DFT-r2SCAN run on monoclinic Au₃Ba₃Mg in No. 12 finished: volume of the conventional unit cell (28 atoms) = 900.5 Å³
DFT-r2SCAN run on tetragonal AlBe₂N₄P in No. 115 finished: volume of the unit cell = 67.84 Å³, number of atoms in the cell = 8
DFT-PBE run on La4Ni13C4 in Cmmm finished: cell volume (42 atoms) = 578.3 Å³
MS-B86bl run on Al4NAs2P in R3m finished: volume of the unit cell (hexagonal axes) = 463.6 Å³, number of atoms in the cell = 24
DFT-r2SCAN run on CsZn2Sb2 in I4/mmm finished: unit cell volume (Z = 2) = 305.1 Å³
DFT-r2SCAN run on CoPSe in Pca21 finished: unit cell volume = 174.3 Å³, number of formula units Z = 4
DFT-r2SCAN run on PdAuSn8 in C222 finished: volume of the unit cell = 495.8 Å³, number of formula units Z = 2, volume per atom = 24.79 Å³
HISS+SOC run on Mg2ZnGa5 in Cmmm finished: unit cell volume = 283.5 Å³, number of formula units Z = 2